We ran HISS on Pt6ZnMg (space group Fm-3m) and found that its cell volume is 471.1 Å³ and its number of formula units Z is 4.
We ran optPBE-vdW on ScSCl (space group Pmmn) and found that its cell volume is 142.3 Å³ and its number of formula units Z is 2.
We ran r²SCAN+U on MoLuBa2O6 (space group Immm) and found that its cell volume (Z = 2) is 290.0 Å³.
When BiRuO5H2 (space group Cc) is calculated with r2SCAN, the cell volume is 388.4 Å³ and the number of atoms in the cell is 36.